Computed values

At the r2SCAN level, V₃MnAl₂ (P4mm) shows a L* of 78, a CIE a* of 0.00, a b* value of 1 and a C* (CIELAB color) of 1.

At the r2SCAN+rVV10 level, Rb₃Ba₂US₆ (C2/m) shows a Bader partial charge averaged over Rb sites of 0.80 e, a Bader partial charge averaged over Ba sites of 1.46 e, a Bader partial charge averaged over U sites of 2.21 e and a Bader partial charge averaged over S sites of -1.26 e.